First-principles data

When LaTi7O12 [Cc] is calculated with r2SCAN+U, the volume is 11.7 Å³/atom.